First-principles data

Compound; Symmetry; Case; Functional; Result
AgHg2AlTe4; I-42m, tetragonal; -; AMSET without the carriers' screening of phonons (r²SCAN's bands fitted to HSE06's, with spin-orbit coupling); "μe (AMSET, 600 K) 267 cm²/Vs; maximum n-type power factor at 600 K (AMSET) 3.6 μW/(cm K²); S (AMSET, ne = 10¹⁹ cm⁻³, T = 600 K) -107 μV/K; zT_max (n-type, 600 K, assumed κ_lat) 0.18; electron drift mobility along the second-best axis at T = 600 K from AMSET 272 cm²/Vs; Fröhlich scattering rate for electrons in the pristine material at 600 K 68.2 per ps"
Li3BaYMg2Sb4; P3m1, trigonal; temperature: 600, bands: hse06, carriers: electrons, doping: 19; AMSET without the carriers' screening of phonons (r²SCAN's bands fitted to HSE06's, with spin-orbit coupling); "μe (AMSET, 600 K) 22 cm²/Vs; electron drift mobility along the second-best axis at T = 600 K from AMSET 32 cm²/Vs; ratio of POP to total scattering rate for electrons in the pristine crystal at T = 600 K 89 %; Fröhlich scattering rate for electrons in the pristine material at 600 K 156.4 per ps; electron mobility at n = 10¹⁹ cm⁻³ and 600 K (AMSET) 20 cm²/Vs; σ (AMSET, ne = 10¹⁹ cm⁻³, T = 600 K) 32 S/cm"
Si2Te3; Cm, monoclinic; temperature: 600, bands: hse06, carriers: electrons, doping: 19; AMSET without the carriers' screening of phonons (r²SCAN's bands fitted to HSE06's, with spin-orbit coupling); "μe (AMSET, 600 K) 4 cm²/Vs; electron drift mobility along the second-best axis at T = 600 K from AMSET 4 cm²/Vs; ratio of POP to total scattering rate for electrons in the pristine crystal at T = 600 K 81 %; Fröhlich scattering rate for electrons in the pristine material at 600 K 136.6 per ps; electron mobility at n = 10¹⁹ cm⁻³ and 600 K (AMSET) 3 cm²/Vs; σ (AMSET, ne = 10¹⁹ cm⁻³, T = 600 K) 5 S/cm"